First-principles data

Compound, Space group, Functional, ΔH_f [eV/atom]
Sr2GeSi, Amm2, r2SCAN, -0.63